Calculated properties

AcGaN2 in P3121, No. 152 / G0W0 with the Wannier-Mott model (from r²SCAN) / energy of the lowest direct exciton by G0W0 and the Bethe-Salpeter equation: 3.21 eV